Simulation summary

Compound	Symmetry	Case	Theory	Remark	Result
trigonal strontium arsenide	#164	-	r2SCAN+rVV10	-	conduction-band density-of-states effective mass 0.77 m_e; effective density of states in the conduction band at 300 K 1.7e+19 cm⁻³; gap to the next-higher conduction band 1.40 eV; hole effective mass 0.46 m_e; effective hole mass for density of states calculations 0.76 m_e; effective density of states at the valence band edge at 300 K 1.7e+19 cm⁻³
cubic Ga4SbP3	#215	-	MS-PBEl	-	volume 23 Å^3/atom
tetragonal YScAg2	#123	-	r²SCAN	-	imaginary part of the dielectric constant due to interband transitions at 0.5 eV 86; imaginary part of the dielectric constant due to interband transitions at 0.75 eV 45; imaginary part of the dielectric constant due to interband transitions at 1 eV 15; imaginary part of the dielectric constant due to interband transitions at 1.25 eV 8.6; imaginary part of the dielectric constant due to interband transitions at 1.5 eV 7.8; imaginary part of the dielectric constant due to interband transitions at 2 eV 6.8
tetragonal Tm2Au2In	#127	-	r²SCAN	metallic, and in good metals electrons carry most of the heat	B/G 2.42; vl 3.44 km/s; transverse wave speed cT 1.78 km/s; Debye-averaged speed of sound 1.99 km/s; ΘD 210 K; κ_min 0.49 W m-1 K-1
anatase (titanium dioxide)	-	Y on the Ti site neighboring Y on the Ti site	HSE	the host may rearrange around Y_Ti–Y_Ti(+2); the host may rearrange around Y_Ti(+1)	binding energy for Fermi level at the host's own trapped hole's level (positive if bound) 0.04 eV
tetragonal BaAgAl2Sn	#107	-	r²SCAN	-	imaginary part of the dielectric constant due to interband transitions at 3 eV 17; imaginary part of the dielectric constant due to interband transitions at 5 eV 5.2
tetragonal La5Zn3	#123	-	HSEsol	-	DOS within ~0.4 eV of EF 0.835 states/eV per atom
monoclinic TaVO5	#14	missing O atom, crystallographic site 4e, x/a = 0.01, y/b = 0.52, z/c = 0.26	r2SCAN with HSE06 band edges	further charges may be stable	transition level ε(2+/+) measured from the VBM 3.03 eV; transition level ε(2+/+) measured down from the CBM 0.58 eV
monoclinic Mo2(PO4)(P2O7)	#5	-	r2SCAN+U	-	largest on-site spin moment (sphere-integrated) 1.66 μB; energy of the most stable non-altermagnetic spin configuration with respect to the most stable altermagnetic one -7.8 meV per magnetic atom
monoclinic gallium oxide	-	Al on the Ga site neighboring an O self-interstitial	HSE	-	binding energy for (Al_Ga-O_i)^{+} formed from Al_Ga^{0} + O_i^{+} (positive if bound) 0.12 eV; binding energy for (Al_Ga-O_i)^{0} formed from Al_Ga^{0} + O_i^{0} (positive if bound) 0.12 eV; binding energy for (Al_Ga-O_i)^{2-} formed from Al_Ga^{0} + O_i^{2-} (positive if bound) 0.19 eV
MgTl2Se4	R-3m	-	rVV10	-	frequency of the lowest Γ-point optical mode (negative values denote imaginary frequencies) 19.40 cm^-1
orthorhombic ZnAlON	#29	hole carriers	r2SCAN + SOC	-	S (600 K, doping 1e+18 cm⁻³) 750 μV/K; S (600 K, doping 1e+19 cm⁻³) 552 μV/K; S (600 K, doping 1e+20 cm⁻³) 354 μV/K; S (600 K, doping 1e+21 cm⁻³) 161 μV/K